Calculated properties

Formula & Symmetry & Functional & Remark & Result \\
\hline
MgZnBe4N4 & C2/m & r2SCAN & - & net magnetic moment per formula unit 0.00 μB \\
rhombohedral BiZnO$_3$ & R3, #146 & r2SCAN & - & magnetic moment 0.00 μB/formula unit \\
orthorhombic Fe$_5$B$_6$ & Cmmm, #65 & r2SCAN & - & magnetic moment per formula unit 9.09 μB \\
V2Re & P-3m1 & r2SCAN & - & magnetic moment 0.00 μB per formula unit \\
trigonal FeNi$_2$O$_3$ & P$\bar{3}$m1, #164 & PBE & doubtful; another spin order may be lower & net magnetic moment per formula unit 7.98 μB \\
tetragonal LaMoO$_4$ & P4/nbm, #125 & r2SCAN+U & - & magnetic moment per formula unit 0.00 μB \\
cubic Gd$_2$Mg$_2$PdAg$_3$ & Pn$\bar{3}$m, #224 & PBE & - & total spin moment 0.00 μB/formula unit \\
rhombohedral ScSb(BO$_3$)$_2$ & R$\bar{3}$, #148 & r2SCAN & - & total spin moment per formula unit 0.00 μB \\
orthorhombic CaGe & Cmcm, #63 & r2SCAN & - & net magnetic moment 0.00 μB per formula unit \\
orthorhombic MgZnSe$_2$ & Pmn2$_1$, #31 & r2SCAN & - & magnetic moment 0.00 μB per formula unit \\
orthorhombic Cs$_2$CuTaS$_4$ & Fddd, #70 & HSE06 & - & magnetic moment per formula unit 0.00 μB \\
monoclinic LiMoF$_6$ & C2/m, #12 & r2SCAN+U & - & magnetic moment 1.00 μB/formula unit \\
Hg2SbAs & Pca21 & r2SCAN+rVV10 & - & total magnetic moment per formula unit 0.00 μB \\
hexagonal cesium cadmium chloride & - & r2SCAN+rVV10 & - & total spin moment 0.00 μB per formula unit \\
tetragonal MoFe$_2$Pt$_3$ & P4/mmm, #123 & PBEsol & other calculations of this phase find no net moment & total magnetic moment 6.55 μB/formula unit \\
hexagonal CeMgAg & P$\bar{6}$2m, #189 & PBE & - & magnetic moment 0.00 μB per formula unit \\
SrAl2Se4 & Cccm & r2SCAN & - & magnetic moment 0.00 μB/formula unit \\
La2Mn3ZnGe4 & P42/mcm & r2SCAN & - & total magnetic moment 0.00 μB per formula unit \\
tetragonal Cu$_2$GaAlTe$_4$ & I$\bar{4}$, #82 & r2SCAN & - & magnetic moment 0.00 μB/formula unit \\
double perovskite Ba$_2$MnMoO$_6$ & - & HSE06 & - & magnetic moment 0.00 μB/formula unit \\
triclinic Na$_3$CdSbO$_5$ & P$\bar{1}$, #2 & r2SCAN & - & total magnetic moment 0.00 μB per formula unit \\
tetragonal Mn$_2$SbTe & I$\bar{4}$2d, #122 & r2SCAN & - & net magnetic moment per formula unit 9.0 μB \\
Cs3NaPb8O18 & C2/m & r2SCAN+rVV10 & - & total spin moment 0.00 μB per formula unit \\
MnAl2O4 & Pnma & r2SCAN+U & - & total spin moment per formula unit 0.00 μB \\